Simulation summary

formula	symmetry	theory	result
CuCaAs	#194	r2SCAN	volume of the unit cell 118.7 Å³; number of formula units Z 2; volume per atom 19.79 Å³
C15 V2Ta	-	r2SCAN+D3(BJ)+SOC	cell volume V (24 atoms) 351.4 Å³
MgO	#166	MACE-MPA-0 (machine-learned potential)	unit cell volume (hexagonal axes, 48 atoms) 466.0 Å³; volume per atom 9.709 Å³
BaZn3Ga	I4mm	PET-MAD-S 1.6 (machine-learned potential)	volume of the conventional unit cell (Z = 2) 217.1 Å³; volume per atom 21.71 Å³
YLuO3	#11	r2SCAN	volume of the conventional unit cell (Z = 2) 160.8 Å³
In3GaP4	P-43m	PBE+D3	volume of the unit cell 197.0 Å³; number of formula units Z 1
MgSe	R3m	PBEsol	unit cell volume (hexagonal axes) 627.7 Å³; number of formula units Z 12; volume per atom 26.15 Å³
Au5Ag6Pt19B4	#8	r2SCAN	unit cell volume (Z = 2) 1024 Å³
CaAsN	#62	r2SCAN	cell volume V 205.2 Å³; number of atoms in the cell 12
GeSiO4	#69	SevenNet-0 (machine-learned potential)	cell volume 944.6 Å³; number of formula units Z 8
GaSc3N4	#12	PET-MAD-S 1.6 (machine-learned potential)	volume of the conventional unit cell (16 atoms) 174.1 Å³
HfCaO3	#148	r2SCAN	unit cell volume (hexagonal axes, Z = 6) 404.8 Å³; volume per atom 13.49 Å³
VB	#141	SCAN+rVV10	volume of the conventional unit cell (Z = 8) 142.6 Å³
Os2FeSrBa4O12	#12	r2SCAN+U	unit cell volume 615.6 Å³; number of formula units Z 2
Ga2V3TaC2	#156	HSE06	unit-cell volume 98.21 Å³; number of formula units Z 1
delta′-Al3Li	#221	PBE	cell volume 65.21 Å³; number of atoms in the cell 4; volume per atom 16.30 Å³
ZnIrLa	#187	r2SCAN	cell volume (3 atoms) 65.94 Å³
AlBaGe	#187	PBE+D3(BJ)	volume of the conventional unit cell (Z = 1) 84.69 Å³
Al3ScN4	#215	PBEsol	unit cell volume 90.92 Å³; number of atoms in the cell 8
GaAlSc4Y2N8	#65	PBEsol	volume of the unit cell 369.6 Å³; number of atoms in the cell 32
GaLaH6	#166	optB86b-vdW	unit-cell volume (hexagonal axes) 223.4 Å³; number of formula units Z 3; volume per atom 9.310 Å³
La2BiScO6	P4/mmm	PBEsol	cell volume 149.2 Å³; number of formula units Z 1
IrSr6Na2	#225	r2SCAN+rVV10	unit-cell volume 1674 Å³; number of atoms in the cell 36; volume per atom 46.51 Å³
monoclinic TaTe2	#12	r2SCAN+D3(BJ)	unit cell volume (18 atoms) 477.4 Å³